{"formula": "CrZrSbO6", "sg": "P42nm", "xc": "r2SCAN+U", "lowest zone-center optical phonon frequency [1/cm]": 91}
{"formula": "orthorhombic CuSrO₂", "xc": "r2SCAN+U", "lowest zone-center optical phonon frequency [1/cm]": 80}